Na4Pu3RhS8 in R-3m
functional: DFT-r2SCAN
unit cell volume (hexagonal axes, 48 atoms): 1063 Å³
volume per atom: 22.14 Å³

BiSb3SeTe5 in Cm
functional: rVV10
unit-cell volume (20 atoms): 674.3 Å³

C8H18N2O4 in C2/m
functional: rVV10
unit-cell volume: 517.3 Å³
number of formula units Z: 2
volume per atom: 8.082 Å³

Ag4Mn3O8 in R32
functional: DFT-r2SCAN
unit-cell volume (hexagonal axes, 180 atoms): 2104 Å³

tetragonal H2LiN
functional: DFT-r2SCAN
unit-cell volume: 251.2 Å³
number of formula units Z: 8

MnNbO6Sr2 in I4/m
functional: r2SCAN+U
unit cell volume (20 atoms): 250.0 Å³

L10 FeNi in P4/mmm
functional: DFT-PBE
volume of the conventional unit cell (2 atoms): 22.64 Å³

Br2H2Sn in C2/c
functional: r2SCAN+D3(BJ)
cell volume (Z = 8): 922.8 Å³

FePd6 in C2/m
functional: DFT-r2SCAN
cell volume (Z = 2): 204.8 Å³

Br3ClLi4 in Pm
functional: r2SCANh
unit-cell volume: 190.2 Å³
number of formula units Z: 1
volume per atom: 23.77 Å³

MnPtGa in P-62m
functional: DFT-r2SCAN
conventional cell volume (Z = 3): 136.2 Å³

PdRu6 in R-3m
functional: DFT-HSE06
unit cell volume (hexagonal axes): 282.8 Å³
number of formula units Z: 3
volume per atom: 13.47 Å³

ordered Cd2Ge0.5Si0.5O4 in P2/m
functional: MACE-MPA-0 (machine-learned potential)
conventional cell volume: 163.4 Å³
number of atoms in the cell: 14

C4Si2TaTi in P3m1
functional: MACE-MPA-0 (machine-learned potential)
unit cell volume (8 atoms): 97.11 Å³
volume per atom: 12.14 Å³

ordered BaS0.5Te0.5 in R-3m
functional: PET-OMat-S (machine-learned potential)
conventional cell volume (hexagonal axes, 12 atoms): 464.8 Å³

In6S5Se2 in P-1
functional: DFT-r2SCAN
volume of the conventional unit cell: 302.5 Å³
number of formula units Z: 1

CuF6MnRb in I-4m2
functional: r2SCAN+U
cell volume: 263.9 Å³
number of atoms in the cell: 18

BHfNi in Pnma
functional: DFT-r2SCAN
unit cell volume: 142.3 Å³
number of atoms in the cell: 12

LiFeSe2 in I-42d
functional: r2SCAN+rVV10
cell volume (16 atoms): 362.2 Å³

FrO6W2 in I4_1/amd
functional: r2SCAN+U
cell volume: 555.8 Å³
number of formula units Z: 4

AgCu2Ni in I-4m2
functional: PET-MAD-S 1.6 (machine-learned potential)
unit cell volume (Z = 2): 101.3 Å³

Ni2Ga2O5 in Cmcm
functional: r2SCAN+U
unit cell volume: 1421 Å³
number of formula units Z: 16

O6RuSr2Y in P4/mmm
functional: DFT-PBEsol
conventional cell volume: 139.7 Å³
number of atoms in the cell: 10

Pd7Ti in Fm-3m
functional: DFT-r2SCAN
unit cell volume (32 atoms): 475.7 Å³
volume per atom: 14.87 Å³

Br4Tc in I4/mmm
functional: r2SCAN+rVV10
cell volume V (10 atoms): 281.5 Å³
volume per atom: 28.15 Å³

AsLiMn2O6 in P-1
functional: r2SCAN+U
volume of the conventional unit cell (Z = 2): 216.2 Å³

Li2O6WZr in P4/m
functional: DFT-PBEsol
conventional cell volume (Z = 1): 116.2 Å³

BaFIrSb in P4/mmm
functional: DFT-r2SCAN
conventional cell volume (Z = 4): 364.2 Å³
volume per atom: 22.76 Å³

ordered Cs0.5Rb0.5PbI3 in P4/mmm
functional: PET-OMat-S+D3(BJ) (machine-learned potential)
cell volume (10 atoms): 496.6 Å³

LuFe4Hf3O12 in Pc
functional: r2SCAN+U
volume of the unit cell: 453.2 Å³
number of formula units Z: 2

Cd5OTe4 in I-4m2
functional: PET-OMat-S (machine-learned potential)
cell volume V (Z = 2): 623.4 Å³
volume per atom: 31.17 Å³

GeInTe3 in P-31m
functional: SCAN+rVV10
unit-cell volume (10 atoms): 319.2 Å³